DFT results

WMoS2Te2 [P-6m2], bismuth on the molybdenum site, 1 out of 4 by rev-vdW-DF2 → length of lattice vector a 3.298 Å, c-axis lattice parameter 14.29 Å, average distance from the dopant site to its 6 nearest neighbors 3.116 Å, relative change in volume per atom 4.988 %
I-4 ZnIn2Te4(100) on Pnnm FeAs2(101) by r2SCAN+rVV10 with HSE06 band edges → valence band offset of the film with respect to the substrate -0.10 eV, conduction band offset of the film with respect to the substrate 0.02 eV
GaNi5Te2 [I4/mmm] by r2SCAN+rVV10 → Im ε_inter at ħω = 0.5 eV 38, Im ε_inter at ħω = 0.75 eV 34, Im ε_inter at ħω = 1 eV 24, Im ε_inter at ħω = 1.25 eV 35, Im ε_inter at ħω = 1.5 eV 36, Im ε_inter at ħω = 2 eV 24
GaCd2AgSe2S2 [Cm] by r2SCAN+rVV10 and r2SCAN (remark: signs depend on the cell's orientation) → piezoelectric strain coefficient d11 3.3 pC/N, piezoelectric strain coefficient d12 3.5 pC/N, piezoelectric strain coefficient d13 -4.3 pC/N, piezoelectric strain coefficient d15 -11.1 pC/N, piezoelectric strain coefficient d24 -2.6 pC/N, piezoelectric strain coefficient d26 19.2 pC/N
PrKTe2 [R-3m], p-type transport by r2SCAN + spin-orbit coupling → S (300 K, doping 1e+18 cm⁻³) 398 uV/K, S (300 K, doping 1e+19 cm⁻³) 210 uV/K, S (300 K, doping 1e+20 cm⁻³) 80 uV/K, S (300 K, doping 1e+21 cm⁻³) 29 uV/K
Ga3IrSc4 [Pmm2] by r²SCAN → G 42.5 GPa, Young's modulus (Y) 110 GPa, Poisson's ratio ν 0.30, density 6.33 g/cc, bulk modulus (K) 86.9 GPa, Ranganathan–Ostoja-Starzewski anisotropy index 2.7
IrFeCaP2 [I-4m2], neutral antisite phosphorus on the iron sublattice, 25-atom simulation cell, with respect to the elemental phases by DFT-LDA (remark: doubtful: it includes the strain energy of another functional's geometry) → defect formation energy 2.46 eV
LuFrS2 [R-3m] by PET-MAD-S 1.6+D3(BJ) (machine-learned potential) → compression modulus 46 GPa